First-principles data

We ran TPSSh on KTl2TaO4 (Cm) and found that its calculated direct gap E$_{g}$,dir is 4.085 eV. We ran vdW-DF-C09 on Bi$_{2}$IrLiO$_{6}$ (R3) and found that its cell volume per atom is 12.2 Å3/atom. When Y3RhPt2ZnSn2 (Amm2) is calculated with DFT-r2SCAN, the yttrium 4d density of states at the Fermi energy per eV per yttrium atom is 0.93, the rhodium 4d density of states at the Fermi energy per eV per rhodium atom is 0.55, the platinum 5d density of states at the Fermi energy per eV per platinum atom is 0.17, the zinc 3d density of states at the Fermi energy per eV per zinc atom is 0.012, the tin 5s density of states at the Fermi energy per eV per tin atom is 0.032 and the tin 5p density of states at the Fermi energy per eV per tin atom is 0.57. We ran DFT-r2SCAN on GaAu$_{4}$Sb (P-1) and found that its ΔH$_{f}$ is -0.01 eV atom⁻¹.